Simulation summary

Q: What does DFT-r2SCAN give for Cu3 Fr1 Na2 P2 in R-3m, rhombohedral?
A: The E_above_hull is 0.0 meV atom⁻¹, the density is 4.58 g/cm3 and the ΔEf with SOC is -0.382 eV/atom.

Q: What does r2SCAN+U+rVV10 give for Br6 Cr1 Sn1 Tl1 in P312, trigonal?
A: The E_above_hull is 74 meV atom⁻¹, the density is 4.71 g/cm3 and the ΔEf with SOC is -0.846 eV/atom.

Task: estimate the r2SCAN+rVV10 result for Cs2LaPuS4 in P2/m.
Answer: E_above_hull 4 meV atom⁻¹, cohesive energy per atom 4.79 eV/atom, density 5.16 g/cm3 and ΔEf with SOC -2.062 eV/atom

Task: estimate the r2SCAN+U result for Na6 O6 Pu1 in R-3, rhombohedral.
Answer: E_above_hull 8 meV atom⁻¹ and density 4.42 g/cm3

Q: What does r2SCAN+rVV10 give for Cl2 Hg1 I2 In4 in C2/m, monoclinic?
A: The E_above_hull is 43 meV atom⁻¹, the cohesive energy per atom is 2.51 eV/atom, the density is 5.56 g/cm3 and the ΔEf with SOC is -0.628 eV/atom.

Task: estimate the DFT-r2SCAN result for O8 Rb1 S2 Sc1 in P-3m1, trigonal.
Answer: E_above_hull 10 meV atom⁻¹, cohesive energy per atom 4.99 eV/atom and density 2.80 g/cm3

Q: What does DFT-r2SCAN give for K2Mg(SO4)2·6H2O in P21/c?
A: The E_above_hull is 0.0 meV atom⁻¹, the cohesive energy per atom is 3.98 eV/atom and the density is 2.06 g/cm3.
Experiment gives it a density of 2.028 g/cm³ (picromerite, single crystal, specific gravity).

Q: What does DFT-r2SCAN give for Ag2PdO2 in Immm?
A: The E_above_hull is 33 meV atom⁻¹, the cohesive energy per atom is 3.42 eV/atom and the density is 8.63 g/cm3.

Q: What does r2SCAN+U give for Sr2Ni3F10 in C2/m?
A: The E_above_hull is 31 meV atom⁻¹ and the density is 4.85 g/cm3.

Q: What does r2SCAN+rVV10 give for LiGa(BO3)(OH)·H2O in Cc?
A: The E_above_hull is 32 meV atom⁻¹, the cohesive energy per atom is 4.79 eV/atom and the density is 2.44 g/cm3.

Q: What does DFT-r2SCAN give for Lu2S3 in R-3c?
A: The E_above_hull is 16 meV atom⁻¹, the cohesive energy per atom is 5.81 eV/atom and the density is 6.26 g/cm3.
Experiment gives it a density of 6.26 g/cm³ (corundum).

Task: estimate the r2SCAN+rVV10 result for Cl5 Rb1 Sn2 in I4/mcm, tetragonal.
Answer: E_above_hull 0.0 meV atom⁻¹, cohesive energy per atom 3.32 eV/atom, density 3.70 g/cm3 and ΔEf with SOC -1.522 eV/atom

Task: estimate the r2SCAN+rVV10 result for Br4 Cl2 Pt1 Tl2 in C2/m, monoclinic.
Answer: E_above_hull 2 meV atom⁻¹, cohesive energy per atom 2.96 eV/atom, density 6.55 g/cm3 and ΔEf with SOC -0.766 eV/atom

Q: What does r2SCAN+rVV10 give for C16H14N2O4Zn in P-1, triclinic?
A: The E_above_hull is 189 meV atom⁻¹, the cohesive energy per atom is 5.09 eV/atom and the density is 1.60 g/cm3.

Q: What does r2SCAN+rVV10 give for I4 Na2 Pb1 in Cmmm, orthorhombic?
A: The E_above_hull is 2 meV atom⁻¹, the cohesive energy per atom is 2.75 eV/atom, the density is 4.83 g/cm3 and the ΔEf with SOC is -1.106 eV/atom.

Q: What does r2SCAN+rVV10 give for InSnCl3 in R3c?
A: The E_above_hull is 56 meV atom⁻¹, the cohesive energy per atom is 3.12 eV/atom, the density is 3.82 g/cm3 and the ΔEf with SOC is -1.104 eV/atom.

Task: estimate the r2SCAN+U result for potassium iron trifluoride in Cmmm, orthorhombic.
Answer: E_above_hull 0.0 meV atom⁻¹ and density 3.61 g/cm3

Q: What does r2SCAN+rVV10 give for C19H17ClO in P21?
A: The E_above_hull is 232 meV atom⁻¹, the cohesive energy per atom is 5.02 eV/atom and the density is 1.34 g/cm3.

Task: estimate the DFT-r2SCAN result for TlLa(SO4)2 in R-3m.
Answer: E_above_hull 6 meV atom⁻¹, cohesive energy per atom 4.96 eV/atom, density 5.14 g/cm3 and ΔEf with SOC -2.060 eV/atom

Q: What does r2SCAN+rVV10 give for Ba2 O1 Po1 in P4/nmm, tetragonal?
A: The E_above_hull is 0.0 meV atom⁻¹, the cohesive energy per atom is 4.84 eV/atom, the density is 6.34 g/cm3 and the ΔEf with SOC is -2.354 eV/atom.

Task: estimate the DFT-r2SCAN result for Ag2Cr2TiS6 in P-31m.
Answer: E_above_hull 24 meV atom⁻¹, cohesive energy per atom 4.12 eV/atom and density 4.59 g/cm3

Task: estimate the r2SCAN+rVV10 result for Sr6Bi3Sb in P21/c.
Answer: E_above_hull 89 meV atom⁻¹, cohesive energy per atom 3.27 eV/atom, density 4.98 g/cm3 and ΔEf with SOC -1.051 eV/atom

Q: What does r2SCAN+rVV10 give for PbC12N4H10Br2 in P-1, triclinic?
A: The E_above_hull is 253 meV atom⁻¹, the cohesive energy per atom is 4.90 eV/atom, the density is 2.51 g/cm3 and the ΔEf with SOC is -0.025 eV/atom.

Q: What does DFT-r2SCAN give for NaCl-type holmium mononitride (remark: 4f levels left out)?
A: The E_above_hull is 0.0 meV atom⁻¹ and the density is 10.4 g/cm3.
Experimentally, it has a density of 10.26 g/cm³ (NaCl type).

Q: What does r2SCAN+rVV10 give for Ag2 Br2 I1 Li1 in Cmc21, orthorhombic?
A: The E_above_hull is 77 meV atom⁻¹, the cohesive energy per atom is 2.80 eV/atom, the density is 4.75 g/cm3 and the ΔEf with SOC is -0.728 eV/atom.

Q: What does r2SCAN+U give for Mn1 O4 Rb3 in C2, monoclinic?
A: The E_above_hull is 56 meV atom⁻¹ and the density is 3.75 g/cm3.

Task: estimate the r2SCAN+rVV10 result for C15H12ClN3O5 in P21.
Answer: E_above_hull 358 meV atom⁻¹, cohesive energy per atom 5.02 eV/atom and density 1.65 g/cm3

Task: estimate the DFT-r2SCAN result for F4 Mg1 Pb1 in Cmc21, orthorhombic.
Answer: E_above_hull 11 meV atom⁻¹, cohesive energy per atom 4.53 eV/atom, density 6.29 g/cm3 and ΔEf with SOC -3.124 eV/atom

Q: What does r2SCAN+rVV10 give for Ca1 Ce1 Na2 Se4 in P2/m, monoclinic?
A: The E_above_hull is 11 meV atom⁻¹, the cohesive energy per atom is 4.27 eV/atom and the density is 4.34 g/cm3.

Q: What does DFT-r2SCAN give for RbKRe2O8 in C2/m?
A: The E_above_hull is 42 meV atom⁻¹, the cohesive energy per atom is 5.29 eV/atom, the density is 4.65 g/cm3 and the ΔEf with SOC is -1.999 eV/atom.

Q: What does r2SCAN+U give for Tl2HgUBr8 in P2/m?
A: The E_above_hull is 40 meV atom⁻¹ and the density is 5.26 g/cm3.

Q: What does r2SCAN+rVV10 give for Ge1 Na1 Sc1 Te3 in P21/m, monoclinic?
A: The E_above_hull is 48 meV atom⁻¹, the cohesive energy per atom is 3.73 eV/atom, the density is 4.90 g/cm3 and the ΔEf with SOC is -0.908 eV/atom.